We ran r2SCAN+rVV10 on AuSn3Sb2 (space group Immm) and found that its single-crystal elastic constant C11 is 84.8 GPa, its single-crystal elastic constant C12 is 73.0 GPa, its single-crystal elastic constant C13 is 19.2 GPa, its single-crystal elastic constant C22 is 99.9 GPa, its single-crystal elastic constant C23 is 30.1 GPa and its single-crystal elastic constant C33 is 153 GPa.